Compound  Space group  Functional  Remark  Result
C3Sr3Te  P-6m2  r2SCAN  signs depend on the cell's orientation  second-harmonic coefficient (d22) -10.5 pm/V
Ag2BGaSe4  I-4  r2SCAN  signs depend on the cell's orientation  second-harmonic coefficient (d14) 34.1 pm/V; second-harmonic coefficient (d31) -33.8 pm/V
HfO6ScTa  P4_2nm  r2SCAN  signs depend on the cell's orientation  second-harmonic coefficient (d31) 0.67 pm/V; second-harmonic coefficient (d33) -0.64 pm/V
Zn2SnSe4  I-42m  r2SCAN  signs depend on the cell's orientation  second-harmonic coefficient (d14) -51.9 pm/V
BiGaTe  Pm  r2SCAN  signs depend on the cell's orientation  second-harmonic coefficient (d12) -47.0 pm/V; second-harmonic coefficient (d11) 38.1 pm/V; second-harmonic coefficient (d32) 26.9 pm/V; second-harmonic coefficient (d31) 17.4 pm/V; second-harmonic coefficient (d33) 14.0 pm/V; second-harmonic coefficient (d13) -8.61 pm/V